Computed values

Crystal, Space group, Case, Functional, Remark, Result
triclinic PdAuBr₄, P1̄, -, r2SCAN+rVV10, -, Au spin moment magnitude (with SOC) 0.29 μB
monoclinic BaCuFeO₃, P2/c, -, r2SCAN+U, -, E_f -1.8 eV per atom
MgCu3Si2, Immm, -, r²SCAN, -, copper 3d occupation number per atom 9.7; centre of gravity of the occupied Cu 3d states with respect to the Fermi energy -3.70 eV; silicon 3p occupation number per atom 3.6; centre of gravity of the occupied Si 3p states with respect to the Fermi energy -3.78 eV
hexagonal Sr₃GaN₃, P6₃/m, -, HSE06+SOC, -, "S (undoped, 900 K) -614 μV K⁻¹"
monoclinic Co₂ZnB, C2/m, -, r²SCAN, -, average QTAIM atomic volume of Co 10.4 Å^3; average QTAIM atomic volume of Zn 12.0 Å^3; average QTAIM atomic volume of B 6.8 Å^3
cubic Ba₂TiNbO₆, Fm3̄m, -, r2SCAN+U, -, average Bader charge of Ba 1.57 e; average Bader charge of Ti 2.23 e; average Bader charge of Nb 2.64 e; average Bader charge of O -1.33 e
CuCo4S8, F-43m, -, r²SCAN, -, unscreened free-carrier plasma energy ħω_p 2.30 eV; lowest-energy plasmon 21.83 eV; absorptance averaged over the solar spectrum in the opaque limit 56 %; fraction of daylight transmitted by a 10-nm-thick film 33 %; mean imaginary dielectric constant ε₂ due to interband transitions at wavelengths of 800 to 2500 nm 18
monoclinic Au₂TeS, Cm, -, HSE06+SOC, -, undoped Seebeck coefficient at 300 K in the density-of-states scattering model -73 μV K⁻¹; undoped Seebeck coefficient at 600 K in the density-of-states scattering model -68 μV K⁻¹; undoped Seebeck coefficient at 900 K in the density-of-states scattering model -66 μV K⁻¹
2H-MoS2, P63/mmc, "Zn on Mo's site, in the growth that favours it most", r2SCAN+rVV10 with HSE06 band edges, further charges may be stable, defect formation energy of the 0 charge state for E_F at the valence band edge 4.32 eV; defect formation energy of the -1 charge state for E_F at the valence band edge 4.69 eV; defect formation energy of the -2 charge state for E_F at the valence band edge 5.74 eV
rhombohedral NiAuO₂, R3̄m, -, HSE06, -, computed energy band gap 0.0 eV
monoclinic PdP₄, P2₁/c, -, r²SCAN, -, unscreened free-carrier plasma energy ħω_p 3.84 eV; minimum unscreened plasma energy over polarizations 3.08 eV; lowest-energy plasmon 19.81 eV; absorptance averaged over the solar spectrum in the opaque limit 54 %; fraction of daylight transmitted by a 10-nm-thick film 42 %; width of the hyperbolic region 0.00 eV
Sc2O2Se, P-3m1, -, PBEsol, -, harmonic mean of the directional hole effective masses 0.452 m₀; Voigt–Reuss–Hill shear modulus 74.99 GPa; Hill-averaged Young's modulus 190.3 GPa; stiffness matrix element C11 224.5 GPa; stiffness matrix element C12 95.88 GPa